DFT results

GaAs, at 6 GPa by PBEsol → hole mass (harmonic mean over directions) 0.120 m_e, shear modulus (Hill average) 45.25 GPa, Young's modulus (Hill average) 117.3 GPa, elastic constant C11 136.0 GPa, elastic constant C12 75.79 GPa; vs observed: GaAs (F-43m) at ambient pressure: hole mass 0.5 m_e (298 K), shear modulus 46.6 GPa, Young's modulus 116 GPa; GaAs (zinc blende, F-43m) at ambient pressure: C12 53.8 GPa (300 K); GaAs (zincblende, F-43m) at ambient pressure: C11 118 GPa
monoclinic CoF$_4$ (space group P2$_1$/c) by r2SCAN+U (remark: the magnetic order is undecided) → largest atomic moment 2.29 μB, magnetisation 0.00 T, lead of parallel spins over the best other order 0.0 meV per magnetic atom
rhombohedral KSn$_2$S$_4$ (space group R$\bar{3}$m) by r2SCAN+rVV10 → density 3.58 g/cm³, energy above competing phases 47 meV/atom, cohesive energy 3.62 eV/atom, states at Fermi level 0.33 per eV per atom
cubic ZrAu$_2$In (space group Fm$\bar{3}$m), on the lattice of ZrCu2In by MS2 → density of states within about 0.2 eV of the Fermi level 0.291 states/eV per atom